At the r²SCAN+rVV10 with HSE06 band edges level, Pm-3m CsAu(110) on Fd-3m Ge(100), fit 2 shows an Ev(film) - Ev(substrate) of -1.12 eV and an Ec(film) - Ec(substrate) of -0.716 eV.

At the r²SCAN+rVV10 with HSE06 band edges level, the CaO(100)/Na2HgO2(001) interface, lattice match 2 shows an Ev(film) - Ev(substrate) of 0.0217 eV and an Ec(film) - Ec(substrate) of 2.54 eV.